Computed values

r²SCAN with HSE06's opening predicts that a-SiO<sub>2</sub>/largely crystalline HfO<sub>2</sub> with a dipole layer of mixed oxide, 75% Gd plus 25% Ba (remark: a learned potential made the glass; 4f levels left out) has a calculated slab gap of 4.950 eV.

HSE predicts that VAgNaBr<sub>6</sub> (C2) has a calculated band gap of 0.82 eV.

r²SCAN predicts that AlFeGd<sub>3</sub>S<sub>7</sub> (P6<sub>3</sub>) has a mean on site force constant (Gd) of 113 N/m, a mean on site force constant (Fe) of 69 N/m, a mean on site force constant (Al) of 219 N/m and a mean on site force constant (S) of 121 N/m.

r²SCAN predicts that Rh<sub>9</sub>NiMn<sub>2</sub> (P4/mmm) has a magnetisation of 0.19 T and a spin polarisation at Fermi level of -8 %.

HSE gives Al<sub>3</sub>In<sub>3</sub>NP<sub>5</sub> (P3m1) (at 4.5 GPa) a calculated band gap of 0.37 eV.

r²SCAN predicts that Sn<sub>2</sub>Pt<sub>3</sub>Rh<sub>3</sub> (Pmmm) has a unscreened plasma energy of free electrons of 3.67 eV, a least unscreened plasma energy over polarisations of 3.47 eV, a lowest plasmon of 19.94 eV, a plasmonic quality −ε1/ε2 at 633 nm of 0.04, a sunlight absorbed by an opaque piece of 39 % and a daylight through a 10 nm film of 13 %.

r²SCAN predicts that MnZr<sub>2</sub>Si<sub>2</sub> (C2/m) has a calculated band gap of 0.00 eV.

r²SCAN gives Ga<sub>4</sub>Pt<sub>3</sub>PdBa<sub>2</sub> (P-4m2) a states at the Fermi level of 0.52 per eV per atom.

r²SCAN predicts that a-SiO<sub>2</sub>/largely crystalline HfO<sub>2</sub> with a dipole layer of mixed oxide, 50% Ba plus 50% Po (remark: a learned potential made the glass) has an added thickness of 3.160 Å and an energy per cation from its crystalline oxide of -0.923 eV.

r²SCAN+U gives Mo<sub>2</sub>MgLa<sub>4</sub>O<sub>12</sub> (P-1) an elastic constant (C11) of 193 GPa, an elastic constant (C12) of 82.0 GPa, an elastic constant (C13) of 71.9 GPa, an elastic constant (C22) of 138 GPa, an elastic constant (C23) of 75.8 GPa and an elastic constant (C33) of 188 GPa.

LDA gives Co substituting for Ni in InNiSn (F-43m) (1 in 8) a density of states within about 0.4 eV of the Fermi level of 0.446 states/eV per atom.

r²SCAN+rVV10 predicts that Y4GePTe2 (P2/m) has an absorption of a small sphere in water (400 to 700 nm) of 12 μm²/μm³ and an absorption of a small sphere in water (700 to 1350 nm) of 6.3 μm²/μm³.